DFT-PBEsol predicts that ZrTaNb6 (space group Amm2) has a unit cell volume (16 atoms) of 287.9 Å³.
DFT-r2SCAN gives Ni2AuIn (space group P4/mmm) a unit-cell volume (4 atoms) of 57.46 Å³.
PET-MAD-S 1.6 (machine-learned potential) predicts that CdPbAs2 (space group I-42d) has a volume of the conventional unit cell (16 atoms) of 478.1 Å³ and a volume per atom of 29.88 Å³.
DFT-PBE gives ZnFeCo4S8 (space group F-43m) a unit-cell volume (Z = 4) of 873.5 Å³.
DFT-PBEsol predicts that Th2In (space group I4/mcm) has a volume of the unit cell (12 atoms) of 352.3 Å³.
vdW-DF2 gives In3Ag2Co2Sb3 (space group P3m1) a unit-cell volume (10 atoms) of 259.3 Å³.
DFT-r2SCAN gives NiCu4Al2 (space group R-3m) a unit cell volume (hexagonal axes) of 256.3 Å³ and a number of atoms in the cell of 21.
DFT-r2SCAN gives FrLiHgSe2 (space group I-4m2) a volume of the unit cell of 295.6 Å³ and a number of formula units Z of 2.
DFT-r2SCAN predicts that WCo6Al (space group Fm-3m) has a volume of the unit cell of 364.8 Å³ and a number of formula units Z of 4.
mBEEF predicts that Hf2PdSi2 (space group Immm) has a volume of the unit cell (10 atoms) of 161.0 Å³.
r2SCAN+rVV10 predicts that Ge2O3Se (space group C2) has a volume of the conventional unit cell (Z = 2) of 218.8 Å³ and a volume per atom of 18.23 Å³.
SevenNet-0 (machine-learned potential) gives Sr2ScS3F (space group I4mm) a unit cell volume of 344.4 Å³ and a number of atoms in the cell of 14.
revPBE predicts that rock-salt VH (space group Fm-3m) has a cell volume V (Z = 4) of 62.59 Å³.
DFT-PBE predicts that BaCoS2 (space group P4/nmm) (remark: doubtful) has a unit cell volume (Z = 2) of 169.9 Å³ and a volume per atom of 21.24 Å³.
PET-OMAD-S (machine-learned potential) gives AlSb (aluminum antimonide) (space group Cm) a volume of the conventional unit cell (12 atoms) of 292.3 Å³.
DFT-r2SCAN predicts that Mo2O3(PO4)2 (space group Fmm2) has a unit cell volume (Z = 4) of 822.0 Å³ and a volume per atom of 13.70 Å³.
DFT-PBEsol gives RuPt (space group Pm-3m) a conventional cell volume (2 atoms) of 29.03 Å³.
MACE-MPA-0 (machine-learned potential) gives NbWO5 (space group I4mm) a volume of the unit cell (14 atoms) of 268.7 Å³.
DFT-r2SCAN gives Ca3FeNb2O9 (space group P-3m1) a cell volume V (Z = 1) of 185.6 Å³ and a volume per atom of 12.37 Å³.
DFT-PBEsol gives TiZrVC2 (space group R3m) a volume of the unit cell (hexagonal axes) of 183.5 Å³ and a number of formula units Z of 3.
PBE+U predicts that Gd3O4Br (space group Cmcm) has a cell volume V (32 atoms) of 594.6 Å³.
HSEsol gives magnesium aluminate spinel (space group Fd-3m) a unit-cell volume of 518.6 Å³, a number of atoms in the cell of 56 and a volume per atom of 9.260 Å³.
CHGNet 0.3.0 (machine-learned potential) predicts that CuIr7 (space group Fm-3m) has a unit cell volume (32 atoms) of 458.0 Å³.
DFT-r2SCAN gives BaCuTaTe4 (space group I222) a unit-cell volume (Z = 2) of 496.4 Å³.
SCAN gives TiNbC (space group R3m) a volume of the unit cell (hexagonal axes, Z = 3) of 123.4 Å³.
DFT (LDA) predicts that AgAlSSe (space group Cc) has a cell volume (16 atoms) of 346.5 Å³.
PET-OMat-S (machine-learned potential) predicts that FeRu (space group P4/nmm) has a unit cell volume (8 atoms) of 100.9 Å³.
DFT-r2SCAN gives YNb2Si2 (space group P4/mbm) a volume of the conventional unit cell of 176.7 Å³ and a number of atoms in the cell of 10.
LAK gives δ-molybdenum monocarbide a unit cell volume of 84.85 Å³ and a number of atoms in the cell of 8.
r2SCAN+rVV10 gives Nb3VO6(SO4)4 (space group P1) a conventional cell volume of 379.8 Å³ and a number of formula units Z of 1.
r2SCAN+rVV10 gives Tl4PbSe4 (space group P21/c) a conventional cell volume (36 atoms) of 1101 Å³ and a volume per atom of 30.57 Å³.
r2SCAN+rVV10 gives PbBi3Te6 (space group R-3m) a unit cell volume (hexagonal axes, 60 atoms) of 2066 Å³.